[DFT (PBEsol)] CoNiW2P4 [P-3m1, no. 164], at 3 GPa: volume = 12.9 Å³ per atom
[hybrid DFT (HSE06)] BeCaO2 [I-42d, no. 122]: volume = 10.2 Å³ per atom
[DFT (r2SCAN)] Sr3Sc2Ge3O12 garnet: energy of formation = -2.90 eV per atom
[hybrid DFT (HSE06)] rock-salt mercury polonide: computed band gap = 0.00 eV
[hybrid DFT (HSE06)] TlGeICl2 [Cm]: computed least direct gap = 1.15 eV, computed band gap with spin-orbit coupling = 1.12 eV, computed least direct gap with spin-orbit coupling = 1.12 eV
[DFT (r2SCAN)] Y2CoPtSi4 [Amm2, no. 38]: bulk modulus = 135 GPa
[r2SCAN+rVV10] LaSnSb2 [P4/mmm, no. 123]: interband ε2 (0.5 eV) = 91, interband ε2 (0.75 eV) = 61, interband ε2 (1 eV) = 36, interband ε2 (1.25 eV) = 25, interband ε2 (1.5 eV) = 20, interband ε2 (2 eV) = 17
[r2SCAN+rVV10] Pb(111) on TaB(101) (CrB structure): work of separation = 1.88 J/m², work of adhesion (at most twice the metal's surface energy) = 0.93 J/m², contact angle = 0 degrees, spacing = 2.11 Å